Calculated properties

When manganese chromate (MnCrO<sub>4</sub>) (Cmcm) is calculated with r2SCAN, the conventional cell volume is 292.8 Å³ and the number of formula units Z is 4.
We ran r2SCAN on CsMn2SbBr2 (Cmm2) and found that its conventional cell volume (Z = 24) is 4421 Å³.